Q: What does DFT (PBEsol) give for BaSrPtZn [R3m] (remark: doubtful)?
A: The average band velocity magnitude at E_F is 3.077 10⁵ m/s.